Calculated properties

Task: estimate the r²SCAN+rVV10, for the best-conducting or the mean polarisation result for Ag3 O4 Rb10 [R-3m].
Answer: energy of the lowest plasmon for the best-conducting or the mean polarisation 2.10 eV

Q: What does r²SCAN+U give for Ba1 F6 V1 [P-1]?
A: The magnetisation is 0.10 T.